{"formula": "cubic cadmium selenide", "sg": "F-43m", "case": "+2.25% uniaxial strain along [111]", "xc": "PBEsol", "hole mass (harmonic mean over directions) [m_e]": 0.130, "energy relative to the unstrained cell [meV/atom]": 2.569, "uniaxial stress, positive in tension [GPa]": 1.388, "observed": "unstrained CdSe (P63mc): hole mass = 0.6 m_e (density-of-states)"}
{"formula": "orthorhombic lithium thioindate", "case": "p-type transport", "xc": "HSE06 with spin–orbit coupling", "Seebeck coefficient at 300 K (doping 1e+18 per cm³) [μV/K]": 582, "Seebeck coefficient at 300 K (doping 1e+19 per cm³) [μV/K]": 386, "Seebeck coefficient at 300 K (doping 1e+20 per cm³) [μV/K]": 204, "Seebeck coefficient at 300 K (doping 1e+21 per cm³) [μV/K]": 83}